compound	space group	theory	avg. Bader charge (Ti) [e]	avg. Bader charge (Cr) [e]	avg. Bader charge (As) [e]
TiCrAs	No. 189	DFT (r2SCAN)	1.25	0.41	-1.66